Q: What does r2SCAN+SOC give for BeCu2SnSe4 in I-4?
A: The unit cell volume (Z = 2) is 344.7 Å³.

Q: What does DFT (r2SCAN) give for Bi<sub>2</sub>Cu<sub>2</sub>O<sub>4</sub>PuS<sub>2</sub> in I4/mmm, #139?
A: The conventional cell volume (Z = 2) is 339.7 Å³.

Task: estimate the SevenNet-0 (machine-learned potential) result for NiPt<sub>3</sub>S<sub>4</sub> in Pmmm, #47.
Answer: cell volume V (Z = 1) 147.0 Å³

Task: estimate the PBE+D4 result for CuPt-ordered AsGa<sub>2</sub>P in R3m, #160.
Answer: cell volume (hexagonal axes) 258.5 Å³ and number of formula units Z 3

Q: What does DFT-PBEsol give for Fe<sub>2</sub>O<sub>5</sub>SrY in P4/mmm, #123?
A: The cell volume V (9 atoms) is 102.7 Å³.

Q: What does DFT (r2SCAN) give for AlPd<sub>3</sub>Sr<sub>3</sub> in C2/m, #12?
A: The conventional cell volume is 721.6 Å³, the number of formula units Z is 4 and the volume per atom is 25.77 Å³.

Task: estimate the DFT (r2SCAN) result for Co<sub>4</sub>Fe<sub>3</sub>Si in P4/mmm, #123.
Answer: cell volume V 89.61 Å³, number of atoms in the cell 8 and volume per atom 11.20 Å³

Task: estimate the DFT (r2SCAN) result for KO<sub>2</sub>Sc in R-3m, #166.
Answer: unit cell volume (hexagonal axes) 163.8 Å³ and number of formula units Z 3

Task: estimate the SCAN+rVV10 result for zircon-type ZrSiO<sub>4</sub>.
Answer: cell volume V (24 atoms) 260.9 Å³

Q: What does DFT (r2SCAN) give for Au<sub>2</sub>SbSn in R-3m, #166?
A: The unit cell volume (hexagonal axes) is 277.3 Å³, the number of atoms in the cell is 12 and the volume per atom is 23.11 Å³.

Q: What does MACE-MPA-0 (a learned potential that was trained on PBE), at its own relaxed structure and not DFT's give for B2 PdAl in Pm-3m?
A: The volume of the conventional unit cell (2 atoms) is 28.70 Å³.

Q: What does EAM (force field) give for CoCu<sub>3</sub>Ti<sub>4</sub> in I4mm, #107?
A: The conventional cell volume is 234.7 Å³ and the number of formula units Z is 2.

Q: What does DFT-PBEsol give for AuScF4 in R-3m?
A: The volume of the conventional unit cell (hexagonal axes, 18 atoms) is 238.1 Å³.

Q: What does GFN1-xTB (tight binding) give for Si<sub>2</sub>Sn in Imma, #74?
A: The unit cell volume (12 atoms) is 296.1 Å³.

Q: What does rVV10 give for C<sub>28</sub>H<sub>30</sub>O<sub>2</sub>S<sub>2</sub> in P-1, #2?
A: The conventional cell volume is 570.0 Å³, the number of formula units Z is 1 and the volume per atom is 9.194 Å³.

Q: What does OFR2 give for Au<sub>2</sub>CsRb in P4/mmm, #123?
A: The unit cell volume is 139.6 Å³, the number of formula units Z is 1 and the volume per atom is 34.91 Å³.